| formula | space group | case | theory | CIELAB b* | CIELAB chroma | α_sol (flat surface) [%] | T_vis (daylight, 10 nm thick film) [%] | hyperbolic window width ΔE [eV] | variation of reflectance R with polarisation at 633 nm [points] |
|---|---|---|---|---|---|---|---|---|---|
| Mn2Fe5Al | No. 139 | wavelength: 633, thickness: 10 | r²SCAN | 7 | 7 | 38 | 17 | 0.00 | 7 |